Computed values

tin zinc oxide (Sn2ZnO3) [P4mm] by rev-vdW-DF2 -> unit cell volume 210.4 Å³, number of atoms in the cell 12
TiAsO4F [C2/m] by r2SCAN meta-GGA -> conventional cell volume (28 atoms) 380.0 Å³